DFT results

Calculations on CdMnTe$_2$ (space group No. 47) with HSE03 yield a net magnetic moment of 0.00 μB per formula unit. Calculations on VN (vanadium nitride) (space group No. 194) with r2SCAN meta-GGA yield a net magnetic moment of 0.00 μB per formula unit. With r2SCAN meta-GGA, we obtain for half-Heusler MnIrSb (remark: the magnetic order is undecided) a net magnetic moment of 3.44 μB per formula unit. Calculations on MoMn3Ge4 (space group R3) with WC (remark: another spin order may be lower) yield a net magnetic moment of 5.91 μB per formula unit. With r2SCAN meta-GGA, we obtain for As$_4$Se$_5$ (space group No. 4) a net magnetic moment of 0.00 μB per formula unit. With DFT (PBEsol), we obtain for Pt$_2$CoNi$_4$Al$_7$ (space group No. 6) a net magnetic moment of 0.43 μB per formula unit. With r2SCAN meta-GGA, we obtain for MgCd2TeO6 (space group P21/c) a net magnetic moment of 0.00 μB per formula unit. With r2SCAN meta-GGA, we obtain for CoRhGe (space group No. 62) a net magnetic moment of 1.5 μB per formula unit. With WC, we obtain for Ti$_2$RuFeO$_6$ (space group No. 146) (remark: another spin order may be lower) a net magnetic moment of 3.97 μB per formula unit. Calculations on FeCo$_2$Pd (space group No. 99) with revPBE (remark: another spin order may be lower) yield a net magnetic moment of 6.57 μB per formula unit. Calculations on Cd$_4$SeS$_3$ (space group No. 115) with r2SCAN+rVV10 yield a net magnetic moment of 0.00 μB per formula unit. Calculations on Ge$_3$SiTe$_5$ (space group No. 147) with r2SCAN+rVV10 yield a net magnetic moment of 0.00 μB per formula unit. Calculations on Ni$_8$Zn (space group No. 139) with r2SCAN meta-GGA yield a net magnetic moment of 4.57 μB per formula unit. With r2SCAN+D4, we obtain for As2NH3I4 (space group P1) a net magnetic moment of 0.00 μB per formula unit. Calculations on Cs$_3$PtO$_3$I (space group No. 176) with r2SCAN meta-GGA yield a net magnetic moment of 0.00 μB per formula unit. Calculations on Mn$_2$Pd$_2$PtAu$_2$ (space group No. 12) with r2SCAN meta-GGA yield a net magnetic moment of 0.00 μB per formula unit. Calculations on Co$_3$Ge$_2$ (space group No. 187) with r2SCAN meta-GGA (remark: other calculations of this phase find no net moment) yield a net magnetic moment of 3.09 μB per formula unit. With r2SCAN meta-GGA, we obtain for NaAgI$_2$ (space group No. 141) a net magnetic moment of 0.00 μB per formula unit. Calculations on Sc$_6$NpO$_{12}$ (space group No. 148) with r2SCAN meta-GGA yield a net magnetic moment of 1.00 μB per formula unit. Calculations on La$_2$TiRuO$_6$ (space group No. 14) with r2SCAN meta-GGA yield a net magnetic moment of 0.00 μB per formula unit. With r2SCAN meta-GGA, we obtain for Li$_2$BaSiS$_4$ (space group No. 121) a net magnetic moment of 0.00 μB per formula unit. With r2SCAN meta-GGA, we obtain for V$_5$Zn$_2$ (space group No. 139) a net magnetic moment of 0.00 μB per formula unit. With r2SCAN meta-GGA, we obtain for Cu$_{12}$PtO$_4$(PO$_4$)$_3$ (space group No. 8) (remark: the magnetic order is undecided) a net magnetic moment of 1.00 μB per formula unit. With DFT (PBE), we obtain for CaCd$_2$As$_2$ (space group No. 164) a net magnetic moment of 0.00 μB per formula unit.